Calculated properties

Within HISS, Sn3Ga (Pm-3m) is found to have an average volume per atom of 25.2 Å3/atom.
A B dopant on a Si site in orthorhombic silicon disulfide was studied in r2SCAN+rVV10 with HSE06 band edges (remark: further charges may be stable), where its (0/-1) defect level above the top of the valence band equals 1.27 eV and its (0/-1) defect level below the bottom of the conduction band equals 2.57 eV.
Within r2SCAN meta-GGA, ordered Sr<sub>0.5</sub>Ca<sub>0.5</sub>Au (No. 123) is found to have a wavelength of the reflectance dip of 520 nm and a reflectance at the dip of 27 %.
Within r2SCAN+U, Cr1 Fe3 Ni2 O24 P6 (No. 146) is found to have a Ni 3d orbital occupancy per atom of 8.2, a centre of gravity of the occupied Ni 3d states with respect to the top of the valence band of -2.83 eV, a Fe 3d orbital occupancy per atom of 5.6, a centre of gravity of the occupied Fe 3d states with respect to the top of the valence band of -5.56 eV, a Cr 3d orbital occupancy per atom of 3.9 and a centre of gravity of the occupied Cr 3d states with respect to the top of the valence band of -3.65 eV.